Simulation summary

At the r2SCAN+U level, TiPO4 (C2/c) shows an energy above hull of 49 meV/atom and a density of 3.20 g/cm³.
At the r2SCAN+rVV10 level, Na₃PuSc₂Te₆ (C2/m) shows an energy above hull of 7 meV/atom, a cohesive energy of 3.93 eV/atom, a density of 5.43 g/cm³ and a formation energy with spin-orbit coupling of -1.374 eV/atom.
According to r2SCAN, BiGa₂IrO₈ (Cmmm) has an energy above hull of 35 meV/atom, a cohesive energy of 4.51 eV/atom, a density of 8.34 g/cm³ and a formation energy with spin-orbit coupling of -1.328 eV/atom.
According to r2SCAN, O₈Pt₃Sr₂ (R-3m) has an energy above hull of 0.0 meV/atom, a cohesive energy of 4.83 eV/atom, a density of 7.93 g/cm³ and a formation energy with spin-orbit coupling of -1.513 eV/atom.
At the r2SCAN+rVV10 level, Zn3AsBr3 (Pm) shows an energy above hull of 0.0 meV/atom, a cohesive energy of 2.52 eV/atom and a density of 4.55 g/cm³.
According to r2SCAN+rVV10, Ag2Te2O5 (Ima2) has an energy above hull of 70 meV/atom, a cohesive energy of 3.62 eV/atom, a density of 6.90 g/cm³ and a formation energy with spin-orbit coupling of -0.767 eV/atom.
At the r2SCAN level, Ag₂S (Ama2) shows an energy above hull of 40 meV/atom, a cohesive energy of 2.98 eV/atom and a density of 6.10 g/cm³. As measured, Ag2S (P21/c) has a cohesive energy of 3.03 eV per atom (heats of formation) and a density of 7310 kg/m³.
According to r2SCAN, AgBiS₄Zr (Imma) has an energy above hull of 0.0 meV/atom, a cohesive energy of 4.21 eV/atom, a density of 5.23 g/cm³ and a formation energy with spin-orbit coupling of -0.917 eV/atom.
At the r2SCAN+U level, AsFeMg₂O₆ (R3) shows an energy above hull of 80 meV/atom and a density of 4.67 g/cm³.
At the r2SCAN+rVV10 level, C4H4N6O2 (P21/c) shows an energy above hull of 283 meV/atom, a cohesive energy of 4.82 eV/atom and a density of 1.93 g/cm³.
At the r2SCAN+rVV10 level, K8BeZr6Cl20 (Fm-3m) shows an energy above hull of 0.0 meV/atom, a cohesive energy of 4.24 eV/atom and a density of 2.87 g/cm³.
At the r2SCAN+rVV10 level, RbKMg2Sb2 (P4mm) shows an energy above hull of 3 meV/atom, a cohesive energy of 2.56 eV/atom, a density of 3.55 g/cm³ and a formation energy with spin-orbit coupling of -0.735 eV/atom.
According to r2SCAN, BaBr₂EuH₂ (P4mm) has an energy above hull of 23 meV/atom, a cohesive energy of 3.52 eV/atom and a density of 5.39 g/cm³.
According to r2SCAN+rVV10, Br₆K₂LaLi (P2₁/c) has an energy above hull of 48 meV/atom, a cohesive energy of 3.70 eV/atom and a density of 3.66 g/cm³.
According to r2SCAN, As₃Be₃Ho (R-3) (remark: 4f levels left out) has an energy above hull of 0.0 meV/atom and a density of 5.58 g/cm³.
According to r2SCAN, CaIr₂O₁₂Sr₇ (R32) has an energy above hull of 2 meV/atom, a cohesive energy of 5.40 eV/atom, a density of 6.38 g/cm³ and a formation energy with spin-orbit coupling of -2.549 eV/atom.
According to r2SCAN+rVV10, AgGaSiSe4 (I-4) has an energy above hull of 0.0 meV/atom, a cohesive energy of 3.63 eV/atom and a density of 4.97 g/cm³. In experiments on AgGaSiSe4 (orthorhombic), the density is 5.003 g/cm³ (180 K, calculated from X-ray cell).
At the r2SCAN+U level, ClMoO₅PRb (P4/nmm) shows an energy above hull of 0.0 meV/atom and a density of 3.43 g/cm³.
According to r2SCAN, Cl₄Li₂Sr (I-42d) has an energy above hull of 36 meV/atom, a cohesive energy of 3.82 eV/atom and a density of 2.48 g/cm³.
According to r2SCAN+U, F₆Li₂Na₂Ni (P-31m) has an energy above hull of 44 meV/atom and a density of 3.30 g/cm³.
According to r2SCAN, FLa₂O₅Sb (P2₁/c) has an energy above hull of 0.0 meV/atom, a cohesive energy of 5.96 eV/atom, a density of 6.80 g/cm³ and a formation energy with spin-orbit coupling of -3.120 eV/atom.
At the r2SCAN level, Ag₂CrO₄ (Fddd) shows an energy above hull of 8 meV/atom, a cohesive energy of 4.11 eV/atom and a density of 5.71 g/cm³. In experiments on Ag2CrO4 (orthorhombic, Pnma), the density is 5.625 g/cm³.
According to r2SCAN+rVV10, C28H22Cl2N4O8Re2 (P-1) has an energy above hull of 229 meV/atom, a cohesive energy of 5.26 eV/atom, a density of 2.24 g/cm³ and a formation energy with spin-orbit coupling of -0.293 eV/atom.
At the r2SCAN+rVV10 level, C₁₈H₂₄N₂O₄ (P-1) shows an energy above hull of 131 meV/atom, a cohesive energy of 4.76 eV/atom and a density of 1.35 g/cm³.